Task: estimate the DFT (PBEsol) result for Ta3CN2 (Pmm2).
Answer: cell volume 137.8 Å³ and number of formula units Z 2

Task: estimate the r2SCAN+rVV10 result for Zn3I2Cl4 (P-4m2).
Answer: cell volume 247.2 Å³ and number of atoms in the cell 9

Q: What does bond-order (force field) give for Cd2SeTe (P3m1)?
A: The cell volume is 245.5 Å³ and the number of formula units Z is 2.

Task: estimate the rVV10 result for H2Sn2SOI2 (Cm).
Answer: cell volume (Z = 2) 396.4 Å³

Q: What does r2SCAN+rVV10 give for SrSiP2 (I-42d)?
A: The cell volume (16 atoms) is 363.0 Å³.

Q: What does DFT (PBE) give for Ti2CN (P4/mmm)?
A: The cell volume is 39.52 Å³ and the number of atoms in the cell is 4.

Task: estimate the MACE-MPA-0 (machine-learned potential) result for IrNi5CuAg (Immm).
Answer: cell volume (Z = 2) 198.3 Å³

Task: estimate the DFT (PBEsol) result for TiRu2Ir (P4/mmm).
Answer: cell volume (4 atoms) 56.37 Å³